## Cd3Hg2S2Te3 (space group Imm2)
PET-MAD-S 1.6+D3(BJ) (machine-learned potential) results
bulk modulus: 47 GPa

## monoclinic Mn4(PO4)3 (space group Cc)
r2SCAN+U results
bulk modulus: 105 GPa